Simulation summary

| Crystal | Symmetry | Theory | Cv (T = 50 K) [J/(mol K)] | Cv (T = 100 K) [J/(mol K)] | Cv (T = 200 K) [J/(mol K)] | Cv (T = 298 K) [J/(mol K)] | Cv (T = 600 K) [J/(mol K)] | Cv (T = 1000 K) [J/(mol K)] | experimental value |
|---|---|---|---|---|---|---|---|---|---|
| K2Cu2ThS4 | C2/m | DFT-r2SCAN | 75.6 | 147.6 | 198.0 | 211.5 | 221.4 | 223.2 | - |
| Ca2ZrTiO6 | P2_1/c | DFT-r2SCAN | 22 | 78 | 159 | 197 | 234 | 244 | - |
| iron(III) iodate (Fe(IO3)3) | P6_3 | DFT-r2SCAN | 58 | 125 | 205 | 250 | 299 | 315 | - |
| HgC4N3H5Cl2 | P21/m | r²SCAN+rVV10 | 60 | 102 | 146 | 180 | 256 | 306 | - |
| CsDyCdTe3 | Cmcm | r²SCAN+rVV10 | 90.6 | 128.4 | 144.0 | 147.0 | 148.8 | 149.4 | - |
| LiBa4Sb3O12 | Im-3m | DFT-r2SCAN | 84 | 206 | 344 | 408 | 470 | 488 | - |
| β-calcium chromite (CaCr2O4) | - | r²SCAN+U | 6.3 | 35.0 | 95.2 | 128.8 | 161.0 | 169.4 | CaCr2O4 (phase not stated): heat capacity 146.65 J/(mol K) (298 K) |
| Mo2Se3S | P-6m2 | r²SCAN+rVV10 | 24.6 | 70.8 | 118.8 | 133.8 | 145.8 | 148.2 | - |
| Th3P4-type Th3Sb4 | - | r²SCAN+rVV10 | 87.5 | 142.8 | 165.9 | 170.8 | 173.6 | 174.3 | - |
| Sr2YSbO6 | P21/c | DFT-r2SCAN | 38 | 96 | 167 | 201 | 235 | 244 | - |
| Pa6NpN12 | R-3 | DFT-r2SCAN | 66 | 165 | 306 | 376 | 445 | 464 | - |
| ZnRuSbO6 | P4_2nm | DFT-r2SCAN | 19.8 | 63.0 | 129.6 | 167.4 | 207.0 | 217.8 | - |
| Y4GeTe4 | C2/m | r²SCAN+rVV10 | 95.4 | 171.9 | 208.8 | 216.9 | 222.3 | 224.1 | - |
| Y2Sn5 | Pmmn | DFT-r2SCAN | 84.0 | 140.0 | 164.5 | 170.1 | 173.6 | 174.3 | - |
| SrNiP2O7 | P2_1/c | r²SCAN+U | 30 | 79 | 143 | 182 | 238 | 260 | - |
| ScAl(BO3)2 | R-3 | DFT-r2SCAN | 6 | 37 | 104 | 147 | 208 | 232 | - |
| Ba4PdO6 | R-3c | DFT-r2SCAN | 64 | 129 | 207 | 239 | 264 | 271 | - |
| Ba2Sn3O8 | C2/m | DFT-r2SCAN | 53 | 117 | 209 | 259 | 304 | 317 | - |
| Ba3Zr2MoO9 | C2/m | r²SCAN+U | 64 | 156 | 262 | 309 | 354 | 366 | - |
| U2Co3Ge | P6_3/mmc | DFT-r2SCAN | 44.4 | 96.6 | 132.0 | 141.0 | 147.6 | 148.8 | - |
| BaZnAsF | P4/nmm | DFT-r2SCAN | 34.8 | 68.4 | 89.6 | 94.8 | 98.4 | 99.2 | - |
| W2Co21B6 | Fm-3m | DFT-r2SCAN | 75 | 278 | 510 | 603 | 690 | 710 | - |
| scandium(III) selenide (Sc2Se3) | Fddd | DFT-r2SCAN | 35.0 | 80.0 | 110.0 | 117.5 | 123.0 | 124.0 | - |
| Gd3FeO6 | Cmc2_1 | r²SCAN+U | 36 | 92 | 166 | 202 | 235 | 244 | - |